Calculated properties

a calculation of effective masses (r²SCAN on HSE06's structure, without spin-orbit coupling) gives w-aluminium nitride a mean hole mass of 0.995 mₑ, a hole mass in the lightest direction of 0.41 mₑ, a hole mass in the heaviest direction of 3.62 mₑ, a density-of-states mass of the holes of 1.74 mₑ, a holes' distance to the next band at their edge of 0.25 eV and a holes' least distance to the next band, among the states near their edge of 0.15 eV.